{"compound": "FeGeF7", "space_group": "C2221", "method": "r2SCAN+U+rVV10", "calculated energy band gap [eV]": 3.72}
{"compound": "Hf3Sc5As8", "space_group": "R-3m", "method": "HSE06", "calculated energy band gap [eV]": 0.00}